DFT results

SnAuGeAs [R3m] was studied in r²SCAN+rVV10, where its EFG V_zz (As) equals -0.13 ×10²¹ V/m², its EFG asymmetry parameter η at the As site equals 0.05, its absolute value of eQV_zz/h at the arsenic nucleus equals 0.988 MHz and its highest pure quadrupole resonance frequency of arsenic equals 0.494 MHz.
Within r2SCAN, Al5Pd6Sc [Cmmm] is found to have an elastic modulus c44 of 75.1 GPa, an elastic modulus c55 of 77.1 GPa and an elastic modulus c66 of 29.6 GPa.
VPaSr2S6 [P2_1/c] was studied in r2SCAN, where its Bader partial charge averaged over Sr sites equals 1.57 e, its Bader partial charge averaged over Pa sites equals 2.31 e, its Bader partial charge averaged over V sites equals 1.58 e and its Bader partial charge averaged over S sites equals -1.17 e.
ZrLaS3 [Pnma] was studied in r2SCAN, where its plasma energy ħω_p equals 1.44 eV, its rms band velocity at the Fermi level equals 2.48 ×10⁵ m/s, its ρ·λ equals 68.3 ×10⁻¹⁶ Ω m², its min. plasma freq. equals 0.35 eV, its ω_p,max equals 2.09 eV and its resistivity–mean free path product along the best axis equals 32.3 ×10⁻¹⁶ Ω m².